Computed values

formula	symmetry	theory	Eb (Wannier-Mott) [eV]	exciton Bohr radius (Wannier-Mott model) [Å]
CuGaGeS₄	I4̄	the Wannier-Mott model (on r2SCAN's masses and permittivity)	0.051	19.9